We ran r2SCAN on ScIn4Cl7 in C2/m and found that its non-SOC r2SCAN band gap is 1.76 eV.
We ran r2SCAN on TlNbV2O8 in Pnma, #62 and found that its electron mass parallel to the b-axis is 2.4 m0, its c-axis electron effective mass is 2.5 m0 and its conduction-band effective mass along a is 8.0 m0.
We ran r2SCAN with HSE06 band edges on the point defect Cl_O in KS2O3 in Cc, #9 (4a site, fractional coordinates 0.12, 0.06, 0.44, growth limit where the defect forms most readily) and found that its midgap formation energy is 1.48 eV.
We ran r2SCAN on Na2TlNbO4 in I-42m, #121 (ε_biax = -3% in the (001) plane, all other strains zero) and found that its strain energy per atom is 13.30 meV atom⁻¹ and its direction-averaged in-plane stress σ_ip (positive for tension) is -4.689 GPa.
When KCuHgCl5 in C2/c, #15 is calculated with r2SCAN+U+rVV10, the formation enthalpy is -1.08 eV atom⁻¹.
We ran r2SCAN on Ba4Pd3Si in Pmm2, #25 and found that its Ba 5p orbital occupancy per atom is 6.0, its Ba 5p-band center vs. E_F (occupied states) is -13.96 eV, its Pd 4d orbital occupancy per atom is 9.6, its Pd 4d-band center vs. E_F (occupied states) is -2.61 eV, its Si 3p orbital occupancy per atom is 3.8 and its Si 3p-band center vs. E_F (occupied states) is -1.57 eV.
We ran PBEsol on La2RuSe in P4/mmm and found that its incompressibility is 75 GPa.
We ran HSE06 on Sr4MgFe2O6S2 in P-4m2, #115 and found that its theoretical smallest direct band-gap energy E_g,dir is 3.72 eV.
We ran r2SCAN on Y2Zr2O7 in P-1, #2 and found that its formation enthalpy is -3.79 eV atom⁻¹. In experiments on Y2Zr2O7 (Fm-3m), the formation enthalpy is -985.18 kcal/mol (298 K).
When CrNiRu3 in P21/m, #11 is calculated with r2SCAN+SOC, the Cr orbital moment for magnetization along the b axis is -0.003 μ_B.
We ran r2SCAN+rVV10 on Ba2Rh3Bi5 in Ibam, #72 and found that its average Ba Bader charge is 1.23 e, its average Rh Bader charge is -0.71 e and its average Bi Bader charge is -0.07 e.
When W3B2 in Cmmm, #65 is calculated with r2SCAN, the net spin moment is 0.00 μ_B/atom.
When NaBrCl2 in R-3m, #166 is calculated with r2SCAN (remark: doubtful: it relaxed to a cell whose proportions differ from the given one's by over 8%), the volume is 26.3 A^3/atom.
When La8Ag2Zn in C2/m, #12 is calculated with r2SCAN, the ε″ (interband, 3 eV) is 7.9 and the ε″ (interband, 5 eV) is 3.7.
When rock-salt CeN is calculated with r2SCAN, the average Ce Bader charge is 1.76 e and the average N Bader charge is -1.76 e.
When Sc2ZnSn in P4/mmm, #123 is calculated with r2SCAN, the magnitude of the Sc spin magnetic moment with spin-orbit coupling is 0.36 μ_B.